| Formula | Symmetry | Functional | Remark | Result |
|---|---|---|---|---|
| hexagonal CW | P-6m2 | HSE06 with spin–orbit coupling | - | intrinsic a-axis conductivity per unit relaxation time (σa/τ) at T = 300 K 110 ×10¹⁸ per Ω m s; intrinsic a-axis conductivity per unit relaxation time (σa/τ) at T = 600 K 110 ×10¹⁸ per Ω m s; intrinsic a-axis conductivity per unit relaxation time (σa/τ) at T = 900 K 120 ×10¹⁸ per Ω m s; ratio of c-axis electrical conductivity to relaxation time at 300 K without doping 150 ×10¹⁸ per Ω m s; ratio of c-axis electrical conductivity to relaxation time at 600 K without doping 150 ×10¹⁸ per Ω m s; ratio of c-axis electrical conductivity to relaxation time at 900 K without doping 150 ×10¹⁸ per Ω m s |
| Ag2GeSSe2 | Cmc2_1 | r2SCAN with spin–orbit coupling | The undoped crystal's own electrons and holes change the coefficient by 10 μV/K or more up to 10¹⁸ per cm³ at 600 K and up to 10¹⁹ at 900 K, and the second set's often at heavier doping and lower temperature too. Those values, of which some even have their sign reversed, hang on the gap, and on giving electrons and holes the same relaxation time. r2SCAN usually makes a gap too narrow. HSE06 gives these bands a gap of 1.05 eV | relaxation-time-normalized electrical conductivity of the undoped crystal at 300 K 0.00014 ×10¹⁸ per Ω m s; relaxation-time-normalized electrical conductivity of the undoped crystal at 600 K 0.039 ×10¹⁸ per Ω m s; relaxation-time-normalized electrical conductivity of the undoped crystal at 900 K 0.31 ×10¹⁸ per Ω m s |